hexagonal Fe-Ga-Sn compound Fe<sub>3</sub>GaSn<sub>2</sub> in P6/mmm was studied in r²SCAN, where its unit cell volume equals 102.9 Å³ and its number of atoms in the cell equals 6.